Computed values

We ran r2SCAN+rVV10 with HSE06 band edges on Te on Cl's site in GaTeCl in Pnnm (in the growth that favours it most) and found that its formation energy with Fermi level in mid gap is 1.12 eV.

When the Ca 2p XPS peak of Ca4PdO6 in R-3c, no. 167 (reference: calcium, in space group 225) is calculated with DFT-r2SCAN, the binding energy from the valence band top is 344.21 eV, the binding energy shift is -1.99 eV, the initial state part of the shift is -4.31 eV and the screening part of the shift is 2.32 eV.

We ran r2SCAN+U on La2NiScO6(010) surface in P21/c, no. 14 (terminated by O over O and La2NiScO2, from the bulk band edges) and found that its surface ionization energy is 5.82 eV.

When La2MgNi2 in Immm, no. 71 is calculated with DFT-r2SCAN, the states at the Fermi level is 0.85 per eV per atom.

When AlGeP in P3m1, no. 156 is calculated with DFT-r2SCAN, the largest Pockels coefficient is 0.88 pm/V, the largest n3r is 25.5 pm/V and the largest n3r over the permittivity along the field is 2.26 pm/V.

When Rb4Pu3HfS8 in R-3m, no. 166 is calculated with r2SCAN+rVV10, the field gradient Vzz (Hf) is 0.47 ×10²¹ V/m², the field gradient's asymmetry (Hf) is 0.00, the quadrupole coupling size (Hf) is 37.9 MHz and the highest NQR line (Hf) is 8.13 MHz.

When KLi6SbO6 in R-3m, no. 166 is calculated with DFT-HSE06, the calculated least direct gap is 5.21 eV, the calculated band gap with spin-orbit coupling is 5.21 eV and the calculated least direct gap with spin-orbit coupling is 5.21 eV.

We ran r2SCAN+rVV10 on cubic BaSe (100)/trigonal BeF2 (10-11) and found that its work of separation is 0.444 J/m², its shortest distance across is 2.27 Å and its interface dipole is -0.431 eV.

When ZrNbInC in P-3m1, no. 164 is calculated with MACE-MPA-0 (machine-learned potential) (remark: without LO-TO splitting), the top optical phonon is 508 cm-1.

We ran DFT-r2SCAN on Ba2CdUO6 in C2/m, no. 12 and found that its nearest neighbours (U–O) is 2.08 Å, its nearest neighbours (Cd–O) is 2.29 Å and its nearest neighbours (Ba–O) is 2.69 Å.

We ran DFT-r2SCAN on TaMoRuPt in Pmmm, no. 47 (remark: metallic, and in good metals electrons carry most of the heat) and found that its electronic thermal conductivity by Wiedemann Franz at 300 K is 59 W/(m K), its bulk over shear modulus is 2.14, its longitudinal sound speed is 5.45 km/s, its transverse sound speed is 2.93 km/s, its mean sound speed is 3.27 km/s, its Debye temperature is 391 K and its minimum lattice thermal conductivity is 1.0 W/(m K).

We ran DFT-r2SCAN on Y2Ir12Si7 in P-3 and found that its permittivity at 633 nm (ε1) is 4.1 and its permittivity at 633 nm (ε2) is 24.

We ran vdW-DF-cx on V2In in I4/mmm, no. 139 (+1.5% uniaxial strain parallel to [001]) and found that its volume is 15.9 Å³/atom.

When Li3PaGe2Se6 in C2/m is calculated with DFT-r2SCAN, the distance to the next valence band is 0.44 eV.

When Ga5Al2 in C2/c, no. 15 is calculated with DFT-r2SCAN, the elastic constant (C46) is -5.8 GPa.

When TaNb2WTe8 in Imm2, no. 44 is calculated with r2SCAN+rVV10, the states at the Fermi level per eV per atom of its element (Ta 5d) is 0.37, the states at the Fermi level per eV per atom of its element (Nb 4d) is 0.46, the states at the Fermi level per eV per atom of its element (W 5d) is 0.43, the states at the Fermi level per eV per atom of its element (Te 5s) is 0.005 and the states at the Fermi level per eV per atom of its element (Te 5p) is 0.084.

When CuTe2Br in P21/c is calculated with HSE06 + spin-orbit coupling, the undoped Seebeck coefficient with scattering by density of states (600 K) is -830 μV/K and the undoped Seebeck coefficient with scattering by density of states (900 K) is -557 μV/K.

When BeCd3Se2Te2 in Pmm2, no. 25 is calculated with r2SCAN0, the calculated smallest direct gap is 2.464 eV.

When the random-alloy phase of Y5Si0.75Ga2.25 in P63/mcm, no. 193 is calculated with DFT-r2SCAN, the mean nearest neighbour distances (Y–Si) is 3.05 Å and the mean nearest neighbour distances (Y–Ga) is 3.07 Å.

We ran DFT-PBEsol on B6AlP5As2 in R3m and found that its lowest optical phonon at the zone centre (negative if imaginary) is 51.10 cm⁻¹.

We ran DFT-r2SCAN on TmP5 in P21/m and found that its elastic constant (C11) is 125 GPa, its elastic constant (C12) is 37.2 GPa, its elastic constant (C13) is 32.9 GPa, its elastic constant (C22) is 184 GPa, its elastic constant (C23) is 35.7 GPa and its elastic constant (C33) is 155 GPa.

When Pd2Al(100) surface in Pnma, no. 62 (10.8 Å thick film) is calculated with DFT-HSE06, the density of states within about 0.2 eV of the Fermi level is 0.299 states/eV per atom.

When Li4(O2)3 in Cc is calculated with DFT-r2SCAN, the plasma frequency is 1.35 eV, the rms Fermi velocity is 1.48 ×10⁵ m/s, the resistivity times mean free path is 43.5 ×10⁻¹⁶ Ω m², the lowest plasma frequency is 0.55 eV, the highest plasma frequency is 1.88 eV and the resistivity times mean free path along best axis is 24.6 ×10⁻¹⁶ Ω m².

When La3CoGa in C2/m, no. 12 is calculated with DFT-r2SCAN, the resistivity times mean free path along worst axis is 37.1 ×10⁻¹⁶ Ω m².

When Sr6NbO8 in Fm-3m, no. 225 is calculated with DFT-r2SCAN, the volume is 17.2 Å³/atom.

When Cs3MoBr7 in Cm, no. 8 is calculated with DFT-HSE06, the sizes of the largest moments within atomic spheres (Mo) is 1.53 μB.

We ran DFT-r2SCAN on Na8Li(CN2)3(N3)3 in Pm-3m, no. 221 and found that its volume is 13.0 Å³/atom.

When Li2Si3O7 in Pbcm, no. 57 (+1.6% strain along [100], no Poisson relaxation) is calculated with DFT-HSE06, the calculated smallest direct gap is 7.192 eV, the energy relative to the unstrained cell is 1.065 meV/atom and the uniaxial stress, positive in tension is 1.746 GPa.

When Sb-121 Mossbauer data on TbCuSb2 in P4/nmm, no. 129 is calculated with DFT-r2SCAN, the mean isomer shift against InSb is 0.20 mm/s.

We ran r2SCAN with HSE06 band edges on Mg_Sc in Sc3GaO6 in R-3, no. 148 (remark: further charges may be stable) and found that its zero phonon line (electron capture at charge 0) is 5.19 eV, its relaxation energy (electron capture at charge 0) is 1.13 eV, its mean phonon energy (electron capture at charge 0) is 58 meV, its lower bound on the Huang Rhys factor (electron capture at charge 0) is 19.4, its classical barrier to nonradiative capture (electron capture at charge 0) is 3.65 eV and its emission peak if radiative (electron capture at charge 0) is 4.06 eV.

When Rb3AgPu2S6 in C2/m is calculated with r2SCAN+rVV10 shifted to the HSE06 gap, the calculated onset above band gap is 0.07 eV, the direct absorption at 589 nm is 19 per μm and the efficiency of an ideal solar cell 0.5 μm thick by direct absorption is 31.5 %.

When La3Pd4Ge2Si2 in Immm, no. 71 is calculated with DFT-r2SCAN, the reflectance (450 nm) is 39 %, the reflectance (550 nm) is 36 %, the reflectance (633 nm) is 44 % and the reflectance (650 nm) is 47 %.